Computed values

Formula & Symmetry & Functional & Unit cell volume [Å³] & Number of atoms in the cell \\
\hline
Pd2CuAl4 & P4/mmm & r2SCAN meta-GGA & 105.8 & 7 \\